Computed values

crystal  symmetry  system  functional  remark  result
CuGaF6  C2/m, monoclinic  -  r2SCAN+rVV10  -  in-plane electron effective mass 12 m₀; m*_DOS (electrons) 17 m₀; N_c at 300 K 1.7e+21 cm⁻³; separation between the lowest conduction band and the next one of the same spin 0.02 eV; hole mass 20 m₀; in-plane hole effective mass m*_h,∥ 42 m₀
Sc2AsTe  P63/mmc, hexagonal  -  r2SCAN+D3(BJ)-ATM  -  mean density of states in a window of roughly ±0.2 eV centred on E_F 0.517 states/eV per atom
NiNCl2  C2/m, monoclinic  -  r2SCAN+U+rVV10  -  hole effective mass along c 1.5 m₀; hole effective mass along the b axis 1.7 m₀
K3Zn2PdF9  P-3m1, trigonal  -  DFT (r2SCAN)  -  energy offset ΔE to the next same-spin valence band 0.15 eV
HoRhSn  P-62m, hexagonal  -  DFT (r2SCAN)  -  interband ε_2 averaged over 800–2500 nm 21
BaMgOPo  P63mc, hexagonal  +3% biaxial strain in the (0001) plane, other dimensions held  DFT (r2SCAN)  -  softest optical mode frequency at q = 0 (negative if unstable) 33.94 cm⁻¹
Pt12ZnSn3  P4/mmm, tetragonal  -  DFT (r2SCAN)  -  K_0 225 GPa
Si0.62Na0.2Li0.18O1.43 glass  -  -  r2SCAN+rVV10  a learned potential made the glass  Born effective charge averaged over Li atoms 1.02 e; Born effective charge averaged over Na atoms 1.08 e; Born effective charge averaged over O atoms -1.61 e; Born effective charge averaged over Si atoms 3.07 e
Zr3InN  R-3c, rhombohedral  -  DFT (r2SCAN)  -  density of states at the Fermi energy 0.59 per eV per atom
CsMgAuSe2  P2/c, monoclinic  -  DFT (PBEsol)  doubtful: it relaxed to a cell whose proportions differ from the given one's by over 8%  softest optical mode frequency at q = 0 (negative if unstable) 29.06 cm⁻¹; mean high-frequency relative permittivity 5.439; directionally averaged long-wavelength refractive index 2.332
VB/diamond(111) Schottky junction  -  -  DFT (r2SCAN)  -  interfacial energy σ 3.94 J m-2
Na2HAt  P4/nmm, tetragonal  -  DFT (r2SCAN)  -  energy above the convex hull 20 meV atom⁻¹; mass density 4.27 g/cm^3; ΔE_f with SOC -0.704 eV per atom
orthorhombic Ni3Sn2  -  -  DFT (r2SCAN)  -  modulus of rigidity 68 GPa; Young's modulus 178 GPa
hexagonal GaN(10-10) covered by orthorhombic ScGe(001)  -  -  r2SCAN+rVV10  -  smallest cross-interface atomic separation 2.08 Å; dipole-induced potential shift at the interface -0.190 eV
HgInAlTe4  I-4, tetragonal  -  DFT (PBEsol)  -  volume 33 Å^3/atom
Ag2F3  C2/c, monoclinic  -  DFT (r2SCAN)  -  band gap pressure coefficient -48.2 meV/GPa; computed band gap volume deformation potential 1.98 eV; computed direct-gap volume deformation potential a_V 1.06 eV; log-log slope of magnetic moment versus volume -0.23; bulk modulus B 41.0 GPa
InNbF5  Imma  -  r2SCAN+rVV10  -  Nb magnetic moment 0.47 μB
ZrTaSi  I4/mmm  +1.5% shear strain between [001] and [100]  HSE12  -  mean density of states in a window of roughly ±0.2 eV centred on E_F 0.298 states/eV per atom; strain energy 1.304 meV atom⁻¹; τ 1.544 GPa
La5Ta2O12  C2/m  -  DFT (r2SCAN)  -  energy offset ΔE to the next same-spin valence band 2.86 eV
Si–N glass (87 at.% Si and 13 at.% N, 2.433 g/cc)  -  -  r2SCAN+rVV10  a learned potential made the glass  Young's modulus 131.106 GPa; average bond distance 2.238 Å; formation energy per atom 0.012 eV per atom; p -0.130 GPa
CsTmSiS4  P212121, orthorhombic  at 300 K  r2SCAN+rVV10  -  lattice thermal conductivity (k_L) 1.0 W/mK; isotopically pure lattice thermal conductivity 1.0 W/mK; lattice thermal conductivity of a polycrystal with 100 nm grains 0.84 W/mK; phonon thermal diffusivity D_ph 0.71 mm²/s; C_V/V 1.41 MJ/(m³ K); specific-heat-weighted anharmonic phonon linewidth in percent of frequency 2.4
crystalline Ta3Ir gate on amorphous HfSiO4, with 4.5 O/nm² at the interface  -  -  r2SCAN with HSE06 band edges  a learned potential made the glass; doubtful  p-type Schottky barrier height 4.281 eV
Sr3GaP3  Cmce  -  r2SCAN with spin–orbit coupling  The undoped crystal's own electrons and holes change the coefficient by 10 μV/K or more up to 10¹⁸ per cm³ at 900 K, and the second set's often at heavier doping and lower temperature too. Those values hang on the gap, and on giving electrons and holes the same relaxation time. r2SCAN usually makes a gap too narrow. HSE06 gives these bands a gap of 1.37 eV  σ_aa/τ at zero doping and T = 600 K 0.00016 ×10¹⁸ per Ω m s; σ_aa/τ at zero doping and T = 900 K 0.0082 ×10¹⁸ per Ω m s; intrinsic electrical conductivity in the b direction divided by the relaxation time at 600 K 0.00022 ×10¹⁸ per Ω m s; intrinsic electrical conductivity in the b direction divided by the relaxation time at 900 K 0.012 ×10¹⁸ per Ω m s; intrinsic c-axis conductivity normalised by the relaxation time τ at 600 K 0.00032 ×10¹⁸ per Ω m s; intrinsic c-axis conductivity normalised by the relaxation time τ at 900 K 0.015 ×10¹⁸ per Ω m s
Cu8O7 (100)  Cm, monoclinic  terminated by O over 4 Cu and, on the other side, terminated by 2 O over 3 Cu  DFT (r2SCAN)  -  γ_avg 0.89 J m-2; mean surface stress (f_xx + f_yy)/2 (tension positive) 1.0 N/m